## InSbSe [Pm, No. 6], p-type conduction
r2SCAN + SOC results
remark: The undoped crystal's own electrons and holes change the coefficient by 10 μV/K or more up to 10¹⁸ per cm³ at 900 K, and the second set's often at heavier doping and lower temperature too. Those values hang on the gap, and on giving electrons and holes the same relaxation time. r2SCAN usually makes a gap too narrow. HSE06 gives these bands a gap of 1.30 eV
highest power factor over relaxation time (300 K): 5.2 ×10¹⁰ W/(m K² s)
highest power factor over relaxation time (600 K): 14 ×10¹⁰ W/(m K² s)
highest power factor over relaxation time (900 K): 22 ×10¹⁰ W/(m K² s)

## Ba(BF4)F [Pmn2_1, No. 31], n-type carriers
r2SCAN + SOC results
highest power factor over relaxation time (300 K): 3.7 ×10¹⁰ W/(m K² s)
highest power factor over relaxation time (600 K): 11 ×10¹⁰ W/(m K² s)
highest power factor over relaxation time (900 K): 20 ×10¹⁰ W/(m K² s)